DFT results

formula; space group; system; functional; core-level binding energy referenced to the VBM [eV]; XPS binding energy shift [eV]; initial-state contribution to the core-level shift [eV]; final-state contribution to the core-level shift [eV]
monoclinic La1 O9 V3; P2_1/m, no. 11; vanadium 2p core state, reference: vanadium, in space group 229; DFT-r2SCAN; 514.50; 2.40; 0.44; 1.96